Computed values

We ran r2SCAN meta-GGA on GaNdPt (space group Pnma, orthorhombic) and found that its average net Bader charge per Nd atom is 1.56 e, its average net Bader charge per Pt atom is -1.64 e and its average net Bader charge per Ga atom is 0.09 e. We ran r2SCAN meta-GGA on crystalline Mo3Ta on amorphous ZrO2 (remark: a learned potential made the glass; this method failed its lab check) and found that its effective workfunction Φ_eff is 4.009 eV. When a V(N)^{0} center in Ge2N4Sn (space group Fd-3m, cubic) (28-atom cell, from the pure elements) is calculated with MACE-MPA-0 (machine-learned potential), the energy of formation is 0.90 eV. When GaSbV6 (space group Pm-3, cubic) is calculated with r2SCAN meta-GGA, the mean atomic volume is 14.2 Å3/atom. When K2SeCl4 (space group I4/mmm) is calculated with r2SCAN meta-GGA, the enthalpy of formation is -1.44 eV/atom. When Ge10Ni4Yb5 (space group P4/mbm, tetragonal) is calculated with r2SCAN meta-GGA, the density of states at the Fermi level is 0.74 per eV per atom. When H2SSiTh2 (space group P-3m1, trigonal) is calculated with r2SCAN meta-GGA, the bulk elastic modulus is 102 GPa. We ran r2SCAN meta-GGA on S3SeSn2Zn2 (space group Cm, monoclinic) (remark: without LO-TO splitting) and found that its top zone-centre optical mode is 339 1/cm. When FePd9Ta2 (space group P4/mmm, tetragonal) is calculated with r2SCAN meta-GGA, the largest sphere-integrated spin magnetisation is 3.45 Bohr magnetons. We ran r2SCAN+rVV10 on amorphous (SiO2)0.671(Al2O3)0.22(ZrO2)0.11 (remark: a learned potential made the glass) and found that its dens. is 2.675 g/cm3, its E is 80.1 GPa, its mean cation coordination number is 4.24, its mean nearest-neighbour bond distance is 1.736 Å and its energy of formation ΔEf is -3.06 eV/atom. When double perovskite LiO6OsSm2 (at 300 K) is calculated with r2SCAN meta-GGA, the third-order force as a percentage of the second-order force for classical thermal displacements is 16, the four-phonon share of heat-carrying phonon scattering in per cent is 8 and the percent of lattice heat conduction due to interband phonon tunneling is 9. We ran HSE06 hybrid DFT on holes in rhombohedral holmium oxyfluoride and found that its Seebeck coefficient α for a doping density of 1e+18/cm³ at room temperature is 720 uV/K, its Seebeck coefficient α for a doping density of 1e+19/cm³ at room temperature is 522 uV/K, its Seebeck coefficient α for a doping density of 1e+20/cm³ at room temperature is 323 uV/K and its Seebeck coefficient α for a doping density of 1e+21/cm³ at room temperature is 128 uV/K.